First-principles data

Q: What does r2SCAN+U give for orthorhombic Np2UF11 [Ibam]?
A: The energy above hull is 66 meV/atom, the states at Fermi level is 0.37 per eV per atom, the unenhanced Sommerfeld coefficient is 12.2 mJ/(mol K²), the density is 6.13 g/cm³ and the states at Fermi level with spin-orbit coupling is 0.39 per eV per atom.